First-principles data

When C3 Zn1 Zr4 (P63/mmc) is calculated with r2SCAN meta-GGA, the formation energy relative to the convex hull is 51 meV atom⁻¹, the cohesive energy is 6.70 eV/atom, the DOS at the Fermi level is 0.32 per eV per atom, the Sommerfeld parameter γ from the bare DOS at E_F is 6.00 mJ/(mol K²) and the mass per unit volume is 6.40 g/cm^3.

We ran PBEsol+DMFT on Al1 C1 Ta1 Ti1 (P-3m1) and found that its electronic specific-heat coefficient γ is 2.476 mJ/(mol K²).

When Pd2In3 is calculated with r2SCAN meta-GGA, the ΔV/V on formation from the elements is -8.15 %, the enthalpy of formation from the elements is -270.75 kJ/mol, the energy relative to the lowest-energy decomposition products is -20.70 kJ/mol, the Young's modulus is 116.700 GPa, the bulk modulus is 106.0 GPa and the polycrystalline shear modulus is 44.3 GPa.

When Hf2TiC2 (C2/m) is calculated with PBEsol+DMFT, the electronic specific-heat coefficient γ is 4.720 mJ/(mol K²).

When Co1 Ir3 (I4/mmm) is calculated with r2SCAN meta-GGA, the formation energy relative to the convex hull is 3 meV atom⁻¹, the cohesive energy is 6.52 eV/atom, the DOS at the Fermi level is 0.73 per eV per atom, the Sommerfeld parameter γ from the bare DOS at E_F is 6.84 mJ/(mol K²), the mass per unit volume is 19.46 g/cm^3 and the ΔE_f with SOC is 0.000 eV/atom.

We ran PBEsol+DMFT on Ga1 La1 Ni1 (P-6m2) and found that its electronic specific-heat coefficient γ is 6.060 mJ/(mol K²).

We ran r2SCAN meta-GGA on Pt5InGa (P4/mmm) and found that its formation energy relative to the convex hull is 66 meV atom⁻¹, its cohesive energy is 5.24 eV/atom, its DOS at the Fermi level is 0.63 per eV per atom, its Sommerfeld parameter γ from the bare DOS at E_F is 10.36 mJ/(mol K²), its mass per unit volume is 16.79 g/cm^3 and its ΔE_f with SOC is -0.393 eV/atom.

When Sr2LaIr (Amm2) is calculated with r2SCAN+rVV10, the formation energy relative to the convex hull is 85 meV atom⁻¹, the cohesive energy is 4.22 eV/atom, the DOS at the Fermi level is 0.51 per eV per atom, the Sommerfeld parameter γ from the bare DOS at E_F is 4.80 mJ/(mol K²), the mass per unit volume is 5.63 g/cm^3 and the ΔE_f with SOC is -0.262 eV/atom.

When amorphous Sb57Se43 is calculated with r2SCAN+rVV10 (remark: a learned potential made the glass), the vibrational entropy S_vib at 300 K is 5.54 k_B per atom and the E_ZPE is 20.4 meV atom⁻¹.

We ran r2SCAN meta-GGA on double perovskite Sr2HoRuO6 and found that its phonon contribution to the entropy (T = 50 K) is 18 J/(mol K), its phonon contribution to the entropy (T = 100 K) is 65 J/(mol K), its phonon contribution to the entropy (T = 200 K) is 158 J/(mol K), its phonon contribution to the entropy (T = 298 K) is 233 J/(mol K), its phonon contribution to the entropy (T = 600 K) is 388 J/(mol K) and its phonon contribution to the entropy (T = 1000 K) is 511 J/(mol K).

When In1 Pd2 Zr3 (P4/mmm) is calculated with r2SCAN meta-GGA, the formation energy relative to the convex hull is 91 meV atom⁻¹, the cohesive energy is 5.14 eV/atom, the DOS at the Fermi level is 0.79 per eV per atom, the Sommerfeld parameter γ from the bare DOS at E_F is 11.10 mJ/(mol K²) and the mass per unit volume is 8.43 g/cm^3.

We ran r2SCAN meta-GGA on Ba3 P2 Rh7 (R-3m) and found that its formation energy relative to the convex hull is 0.0 meV atom⁻¹, its cohesive energy is 4.88 eV/atom, its DOS at the Fermi level is 0.61 per eV per atom, its Sommerfeld parameter γ from the bare DOS at E_F is 17.4 mJ/(mol K²) and its mass per unit volume is 8.58 g/cm^3.

When TaNi6Al (P63/mmc) is calculated with r2SCAN meta-GGA, the formation energy relative to the convex hull is 9 meV atom⁻¹, the cohesive energy is 5.34 eV/atom, the DOS at the Fermi level is 0.15 per eV per atom, the Sommerfeld parameter γ from the bare DOS at E_F is 2.88 mJ/(mol K²), the mass per unit volume is 10.16 g/cm^3 and the ΔE_f with SOC is -0.406 eV/atom.

We ran r2SCAN meta-GGA on Ga1 Ir1 Ni1 (C2/m) and found that its formation energy relative to the convex hull is 17 meV atom⁻¹, its cohesive energy is 5.18 eV/atom, its DOS at the Fermi level is 0.45 per eV per atom, its Sommerfeld parameter γ from the bare DOS at E_F is 3.18 mJ/(mol K²), its mass per unit volume is 13.77 g/cm^3 and its ΔE_f with SOC is -0.297 eV/atom.

When L12 TaCo3(311) (4.3 Å thick) is calculated with PBEsol+DMFT, the electronic specific-heat coefficient γ is 26.472 mJ/(mol K²).

When O3 Pm2 (Ia-3) is calculated with r2SCAN meta-GGA, the phonon contribution to the entropy (T = 50 K) is 8.5 J/(mol K), the phonon contribution to the entropy (T = 100 K) is 30.5 J/(mol K), the phonon contribution to the entropy (T = 200 K) is 77.5 J/(mol K), the phonon contribution to the entropy (T = 298 K) is 116.0 J/(mol K), the phonon contribution to the entropy (T = 600 K) is 194.5 J/(mol K) and the phonon contribution to the entropy (T = 1000 K) is 256.5 J/(mol K).